Simulation summary

LiLuO$_2$ (I4$_1$/amd) | PBEsol | static dielectric constant ε$_0$: 19
SnS2 (Fd-3m), +2% uniaxial strain along [110] | PBEsol (remark: doubtful) | static dielectric constant ε$_0$: 14; vs expt.: unstrained SnS2 (P-3m1): static permittivity = 6.2 (along c, infrared reflectivity)
Mg6V4O13(AsO4)2 (C2/m) | r²SCAN | static dielectric constant ε$_0$: 19
SrCdF$_4$ (P4/mmm), in the SrPbF$_4$ lattice | PBEsol (remark: doubtful) | static dielectric constant ε$_0$: 28